Simulation summary

crystal  symmetry  case  method  orientationally averaged effective hole mass (harmonic average) [m₀]  E(ε) − E(0) [meV/atom]  mean in-plane stress σ∥ (positive = tensile) [GPa]
In2AgLiSe4  I-4  +2% biaxial strain in the (100) plane, other dimensions held  GGA-PBEsol  0.279  5.619  1.626